## Ca2Rh2Zn3 in C2/m
r2SCAN meta-GGA results
resistivity times mean free path along worst axis: 22.1 ×10⁻¹⁶ Ω m²

## RuNiSb₄ in P2/m
r2SCAN meta-GGA results
resistivity times mean free path along worst axis: 68.4 ×10⁻¹⁶ Ω m²

## Mg2Ir2P in P4/mbm
r2SCAN meta-GGA results
resistivity times mean free path along worst axis: 17.1 ×10⁻¹⁶ Ω m²

## SnAuLi₆ in R3̄m
r2SCAN meta-GGA results
resistivity times mean free path along worst axis: 36.8 ×10⁻¹⁶ Ω m²

## Sr2CaGa in I-4
r2SCAN meta-GGA results
resistivity times mean free path along worst axis: 89.4 ×10⁻¹⁶ Ω m²
spin polarisation of current: 99 %

## Ga₃Zn₄Sr₂Ge in P4̄m2
r2SCAN meta-GGA results
resistivity times mean free path along worst axis: 25.6 ×10⁻¹⁶ Ω m²

## Al₃Pd₂Mg₂ in C2/m
r2SCAN meta-GGA results
resistivity times mean free path along worst axis: 23.5 ×10⁻¹⁶ Ω m²

## Ga₃AuSr₃Ge₂ in P6̄2m
r2SCAN meta-GGA results
resistivity times mean free path along worst axis: 45.4 ×10⁻¹⁶ Ω m²

## YSc2Ru in P4/mmm
r2SCAN meta-GGA results
resistivity times mean free path along worst axis: 16.8 ×10⁻¹⁶ Ω m²

## InZr₃N in Cmcm
r2SCAN meta-GGA results
resistivity times mean free path along worst axis: 51.0 ×10⁻¹⁶ Ω m²

## FeMnB in Cmcm
r2SCAN meta-GGA results
resistivity times mean free path along worst axis: 17.8 ×10⁻¹⁶ Ω m²
spin polarisation of current: -1 %

## BaZnAs2 in Cmcm
r²SCAN+rVV10 results
resistivity times mean free path along worst axis: 364 ×10⁻¹⁶ Ω m²

## Y4Mg5Ni2 in P2/m
r2SCAN meta-GGA results
resistivity times mean free path along worst axis: 23.3 ×10⁻¹⁶ Ω m²

## Sr2Rh4Bi3 in Cmce
r2SCAN meta-GGA results
resistivity times mean free path along worst axis: 27.9 ×10⁻¹⁶ Ω m²

## IrHf₃Sr₄O₁₂ in P1̄
r2SCAN meta-GGA results
resistivity times mean free path along worst axis: 623 ×10⁻¹⁶ Ω m²
spin polarisation of current: -100 %

## AlGaAg₄ in P1̄
r2SCAN meta-GGA results
resistivity times mean free path along worst axis: 14.7 ×10⁻¹⁶ Ω m²

## SnZnTi₄C₂ in P6̄m2
r2SCAN meta-GGA results
resistivity times mean free path along worst axis: 116 ×10⁻¹⁶ Ω m²

## Bi₃Pd₁₂Mg in P4/mmm
r2SCAN meta-GGA results
resistivity times mean free path along worst axis: 62.9 ×10⁻¹⁶ Ω m²

## SnLaTe in I4/mmm
r²SCAN+rVV10 results
resistivity times mean free path along worst axis: 81.8 ×10⁻¹⁶ Ω m²

## InPt₅ in C2/m
r2SCAN meta-GGA results
resistivity times mean free path along worst axis: 12.4 ×10⁻¹⁶ Ω m²

## SnNi₂Zr₂ in P4₂/mnm
r2SCAN meta-GGA results
resistivity times mean free path along worst axis: 30.7 ×10⁻¹⁶ Ω m²

## Al₈GaAu₄La in I4/mmm
r2SCAN meta-GGA results
resistivity times mean free path along worst axis: 36.5 ×10⁻¹⁶ Ω m²

## CuRuSc₄ in P4/mmm
r2SCAN meta-GGA results
resistivity times mean free path along worst axis: 24.0 ×10⁻¹⁶ Ω m²

## Al₅Rh₄Zr in P4/mmm
r2SCAN meta-GGA results
resistivity times mean free path along worst axis: 29.8 ×10⁻¹⁶ Ω m²